Cs2CN2 [No. 12] by hybrid DFT (HSE06) → unit-cell volume 246.6 Å³, number of atoms in the cell 10
Bi2Te3 [R-3m] by HSE06+D3 → cell volume (hexagonal axes, 15 atoms) 486.0 Å³